First-principles data

Sr5GeP2 [I-4], NM calculation
functional: DFT-r2SCAN
formation energy: -0.95 eV/atom

3R-MoTe2, Te self-interstitial (Te_i)
functional: r2SCAN+rVV10 with HSE06 band edges
remark: further charges may be stable
zero phonon line (electron capture at charge +2): 1.06 eV
relaxation energy (electron capture at charge +2): 0.27 eV
mean phonon energy (electron capture at charge +2): 10 meV
lower bound on the Huang Rhys factor (electron capture at charge +2): 25.9
classical barrier to nonradiative capture (electron capture at charge +2): 0.58 eV
emission peak if radiative (electron capture at charge +2): 0.79 eV

In16Mg13 [I-43m]
functional: DFT-r2SCAN
nearest neighbours (Mg–In): 2.98 Å

CeCs2O3 [Cmc2_1]
functional: DFT-HSE06
calculated band gap: 4.00 eV

Ca3Ir4Ge4 [I-43m]
functional: DFT-r2SCAN
mean on site force constant (Ca): 61 N/m
mean on site force constant (Ir): 212 N/m
mean on site force constant (Ge): 187 N/m

I41/a NbO2(100) on R-3m RbHoO2(0001)
functional: r2SCAN+rVV10 with HSE06 band edges
remark: 4f levels left out
valence offset (film less substrate): -0.31 eV
conduction offset (film less substrate): -3.86 eV

Y2Pd3GaSn4 [P-4m2]
functional: DFT-r2SCAN
interband ε2 (3 eV): 15
interband ε2 (5 eV): 7.7

Sb3AsTe6 [P2_1/m]
functional: r2SCAN+rVV10
electron mass (along b): 0.11 m_e
electron mass (at 4° from a): 0.19 m_e
electron mass (at 4° from the normal to the ab plane): 0.46 m_e

ordered Ti0.25Zr0.75Rh [Pmmm]
functional: PET-OMat-S (machine-learned potential)
shear modulus (Hill average): 33.89 GPa
Young's modulus (Hill average): 95.01 GPa
Poisson's ratio (Hill average): 0.402
longitudinal speed of sound in a polycrystal: 4.835 km/s
transverse speed of sound in a polycrystal: 1.958 km/s
elastic Debye temperature: 255.6 K

ZnIrScY, (110) film, ≈10 Å thick, Sc → Zr substitution at the outermost Sc sites
functional: DFT-PBEsol
density of states within about 0.2 eV of the Fermi level: 0.730 states/eV per atom

AlAg3Ca2 [P6_3/mmc]
functional: DFT-r2SCAN
field gradient Vzz (Ca): 0.42 ×10²¹ V/m²
field gradient's asymmetry (Ca): 0.00
quadrupole coupling size (Ca): 0.416 MHz
highest NQR line (Ca): 0.089 MHz
field gradient Vzz (Ag): -5.01 ×10²¹ V/m²
field gradient's asymmetry (Ag): 0.74

SnHf3O8 [P2], electrons
functional: HSE06 + SOC
highest power factor over relaxation time (with a coefficient of at least 100 microvolt per K, 600 K): 14 ×10¹⁰ W/(m K² s)

Ir3Fe [I-43m]
functional: DFT-r2SCAN
shear modulus: 157 GPa
Young's modulus: 401 GPa

Ge0.933Hg0.067Te [R3m], random alloy
functional: r2SCAN+rVV10
mixing energy: 4.6 meV/atom
interaction parameter: 0.147 eV per shared site
density: 6.37 g/cm³
volume above Vegard's law: 0.1 %

In3Al2P5 [I-4m2]
functional: GFN1-xTB (tight binding)
lowest optical phonon at the zone centre (negative if imaginary): 48.54 cm⁻¹

Na2ZnGe [Cmcm], electrons
functional: HSE06 + SOC
Seebeck coefficient at 900 K (doping 1e+18 per cm³): -46 μV/K
Seebeck coefficient at 900 K (doping 1e+19 per cm³): -54 μV/K
Seebeck coefficient at 900 K (doping 1e+20 per cm³): -110 μV/K
Seebeck coefficient at 900 K (doping 1e+21 per cm³): -86 μV/K

R-3m Sb2Te3 (0001)/P312 SrGeTeO6 (11-22) junction
functional: r2SCAN+rVV10
work of separation: 0.30 J/m²
shortest distance across: 3.04 Å
interface dipole: -0.51 eV

SrMg2Zn2Ge2 [R-3m]
functional: DFT-r2SCAN
unscreened plasma energy of free electrons: 3.60 eV
least unscreened plasma energy over polarisations: 2.65 eV
lowest plasmon: 12.71 eV
interband onset: 0.55 eV
sunlight absorbed by an opaque piece: 47 %
daylight through a 10 nm film: 20 %

CuPt5Mg6 [P2/m]
functional: DFT-r2SCAN
elastic constant (C44): 65.9 GPa
elastic constant (C55): 34.8 GPa
elastic constant (C66): 71.7 GPa
elastic constant (C15): -20.7 GPa
elastic constant (C25): 18.3 GPa
elastic constant (C35): -4.7 GPa

La3NiGa10 [Pmmm]
functional: DFT-r2SCAN
absorption of a small sphere in water (400 to 700 nm): 12 μm²/μm³
absorption of a small sphere in water (700 to 1350 nm): 4.3 μm²/μm³

Sn3ZnRh4Sr2 [C222], Al incorporated on the Sn sublattice (Al_Sn) (5-fold site), 1 of 9 replaced
functional: DFT-HSE06
density of states within about 0.4 eV of the Fermi level: 0.338 states/eV per atom

Au5Hf [Cmmm]
functional: r2SCAN+SOC
remark: doubtful: it includes the strain energy of another functional's geometry
formation energy: -0.28 eV/atom

Y2CaTe4 [Fd-3m]
functional: r2SCAN+rVV10
magnetic moment: 0.00 μB/atom

Ca5Li2F12 [C2/m]
functional: DFT-HSE06
calculated least direct gap: 8.67 eV
calculated band gap with spin-orbit coupling: 8.63 eV

RbCuS2O8 [P-1]
functional: DFT-r2SCAN
energy above hull: 31 meV/atom
cohesive energy: 4.18 eV/atom
density: 3.33 g/cm³

BiNO6Se [C2/c]
functional: DFT-r2SCAN
r2SCAN gap without the coupling: 3.44 eV

I4_1/a SrWO4 (001)/F-43m SiGe (110)
functional: r2SCAN+rVV10 with HSE06 band edges
valence offset (film less substrate): -4.32 eV
conduction offset (film less substrate): 0.618 eV

Y2MgC [P63/mmc]
functional: DFT-r2SCAN
field gradient Vzz (C): 0.54 ×10²¹ V/m²
field gradient's asymmetry (C): 0.00

CaHfB2O6 (01-12) [R-3]
functional: DFT (LDA)
surface energy: 0.85 J/m2

Pnnm In4Se3(010) on P4/nmm PrOBr(001)
functional: r2SCAN+rVV10 with HSE06 band edges
remark: 4f levels left out
valence offset (film less substrate): 2.62 eV
conduction offset (film less substrate): -2.14 eV

Ca4MgZnIn2 [R-3m]
functional: DFT-r2SCAN
formation energy: -0.40 eV/atom

(ClF2)(BF4) [P21/c]
functional: r2SCAN+rVV10
elastic constant (C11): 25.7 GPa
elastic constant (C12): 15.4 GPa
elastic constant (C13): 6.7 GPa
elastic constant (C22): 26.7 GPa
elastic constant (C23): 10.8 GPa
elastic constant (C33): 29.1 GPa